When Ag2Al2SnS6 [C2/m, no. 12] is calculated with r2SCAN, the Ag 4d PDOS per atom integrated over occupied states is 9.8, the occupied Ag 4d band centre relative to the VBM is -2.96 eV, the Al 3p PDOS per atom integrated over occupied states is 1.7, the Sn 5s PDOS per atom integrated over occupied states is 1.1, the occupied Sn 5s band centre relative to the VBM is -7.66 eV and the Sn 5p PDOS per atom integrated over occupied states is 2.0.